We ran hybrid DFT (HSE06) on Na3CeNp2Se6 in C2/m and found that its computed band gap E_g is 1.54 eV.
In experiments on Co3(PO4)2 (P21/c), the Curie-Weiss temperature is -20 K (magnetic susceptibility). When farringtonite-type cobalt phosphate (transition: Néel) is calculated with HSE06 fit to orders, the mean-field Néel temperature T_N from HSE06 energy mapping is 32 K, the HSE06 Weiss constant from a fit to ordered spin states is -9 K, the magnon bandwidth from HSE06 energy mapping is 8 meV and the spin-wave velocity v_sw from exchange constants fitted to magnetic orders in HSE06 is 1.8 km/s.